First-principles data

Zr3Fe3Ga2Si [P-62m], double counting: fixed, bands: pbesol, kelvin: 600 by PBEsol+DMFT at 600 K with a fixed double counting => relative DMFT spectral weight of the magnetic ions at the poorer gap edge (taken as 0 for no gap or a gap set by a wide band) 0.00 %, electronic heat capacity coefficient by DMFT 36 mJ/(mol K²)
Ti₄GaN₂ [Cmcm] by PBEsol+DMFT at 600 K with a fixed double counting => relative DMFT spectral weight of the magnetic ions at the poorer gap edge (taken as 0 for no gap or a gap set by a wide band) 0.00 %, electronic heat capacity coefficient by DMFT 9.87 mJ/(mol K²)
TiNi₃ [R-3m] by PBEsol+DMFT at 600 K with a fixed double counting => relative DMFT spectral weight of the magnetic ions at the poorer gap edge (taken as 0 for no gap or a gap set by a wide band) 0.00 %, electronic heat capacity coefficient by DMFT 4 mJ/(mol K²)
ZrTi3C2 [R-3m], double counting: fixed, bands: pbesol, kelvin: 600 by PBEsol+DMFT at 600 K with a fixed double counting => relative DMFT spectral weight of the magnetic ions at the poorer gap edge (taken as 0 for no gap or a gap set by a wide band) 0.00 %, electronic heat capacity coefficient by DMFT 7.08 mJ/(mol K²)
YZrCo₆B₄ [P6/mmm], double counting: fixed, bands: r2scan, kelvin: 600 by r²SCAN+DMFT at 600 K with a fixed double counting => relative DMFT spectral weight of the magnetic ions at the poorer gap edge (taken as 0 for no gap or a gap set by a wide band) 0.00 %, electronic heat capacity coefficient by DMFT 13 mJ/(mol K²)
Ca₂Ni₅Cu₁₂ [R-3m] by r²SCAN+DMFT at 600 K with a fixed double counting => relative DMFT spectral weight of the magnetic ions at the poorer gap edge (taken as 0 for no gap or a gap set by a wide band) 0.00 %, electronic heat capacity coefficient by DMFT 23.4 mJ/(mol K²)
Ti₂Co₂NiCuZnIn [P4/nmm], double counting: fixed, bands: r2scan, kelvin: 600 by r²SCAN+DMFT at 600 K with a fixed double counting => relative DMFT spectral weight of the magnetic ions at the poorer gap edge (taken as 0 for no gap or a gap set by a wide band) 0.00 %, electronic heat capacity coefficient by DMFT 25.6 mJ/(mol K²)
V₈Co [I4/mmm] by PBEsol+DMFT at 600 K with a fixed double counting => relative DMFT spectral weight of the magnetic ions at the poorer gap edge (taken as 0 for no gap or a gap set by a wide band) 0.00 %, electronic heat capacity coefficient by DMFT 33.12 mJ/(mol K²)
FeSiB [Pnnm], double counting: fixed, bands: pbesol, kelvin: 600 by PBEsol+DMFT at 600 K with a fixed double counting => relative DMFT spectral weight of the magnetic ions at the poorer gap edge (taken as 0 for no gap or a gap set by a wide band) 0.00 %, electronic heat capacity coefficient by DMFT 5.58 mJ/(mol K²)
ZrTiMn₄ [R3m], double counting: fixed, bands: pbesol, kelvin: 600 by PBEsol+DMFT at 600 K with a fixed double counting => relative DMFT spectral weight of the magnetic ions at the poorer gap edge (taken as 0 for no gap or a gap set by a wide band) 0.00 %, electronic heat capacity coefficient by DMFT 93.0 mJ/(mol K²)
Fe2NiB [I-4] by PBEsol+DMFT at 600 K with a fixed double counting => relative DMFT spectral weight of the magnetic ions at the poorer gap edge (taken as 0 for no gap or a gap set by a wide band) 0.00 %, electronic heat capacity coefficient by DMFT 66.72 mJ/(mol K²)
L10 NiPt [P4/mmm] by r²SCAN+DMFT at 600 K with a fixed double counting => relative DMFT spectral weight of the magnetic ions at the poorer gap edge (taken as 0 for no gap or a gap set by a wide band) 0.00 %, electronic heat capacity coefficient by DMFT 12.48 mJ/(mol K²) [observed: Pt0.5Ni0.5 (alloy, disordered fcc, Fm-3m): Sommerfeld coefficient = 12.81 mJ/(mol K²) (polycrystal, disordered, low-temperature specific heat)]
Mn₂Al₃Si₂ [I4/mmm], double counting: fixed, bands: pbesol, kelvin: 600 by PBEsol+DMFT at 600 K with a fixed double counting => relative DMFT spectral weight of the magnetic ions at the poorer gap edge (taken as 0 for no gap or a gap set by a wide band) 0.00 %, electronic heat capacity coefficient by DMFT 7.7 mJ/(mol K²)
2H-niobium diselenide (NbSe2) by PBEsol+DMFT at 600 K with a fixed double counting => relative DMFT spectral weight of the magnetic ions at the poorer gap edge (taken as 0 for no gap or a gap set by a wide band) 0.00 %, electronic heat capacity coefficient by DMFT 8.52 mJ/(mol K²) [observed: Sommerfeld coefficient = 20.49 mJ/(mol K²)]
TaGa₃ [I4/mmm] by PBEsol+DMFT at 600 K with a fixed double counting => relative DMFT spectral weight of the magnetic ions at the poorer gap edge (taken as 0 for no gap or a gap set by a wide band) 0.00 %, electronic heat capacity coefficient by DMFT 1.964 mJ/(mol K²)
NiCo₂S₆ [Pbca], double counting: fixed, bands: r2scan, kelvin: 600 by r²SCAN+DMFT at 600 K with a fixed double counting => relative DMFT spectral weight of the magnetic ions at the poorer gap edge (taken as 0 for no gap or a gap set by a wide band) 0.00 %, electronic heat capacity coefficient by DMFT 36 mJ/(mol K²)